Computed values

Crystal, Space group, Method, Result
La4NiAl12, #229, DFT (r2SCAN), volume of the conventional unit cell (34 atoms) 702.1 Å³
Sb2S2Se, #160, r2SCAN+rVV10, volume of the unit cell (hexagonal axes) 377.9 Å³; number of formula units Z 3; volume per atom 25.19 Å³
Y3AsS3, #214, DFT (r2SCAN), cell volume V 1446 Å³; number of formula units Z 8; volume per atom 25.83 Å³
Zr2InAlC, P4/mmm, PET-OMAD-S (machine-learned potential), unit cell volume (5 atoms) 84.62 Å³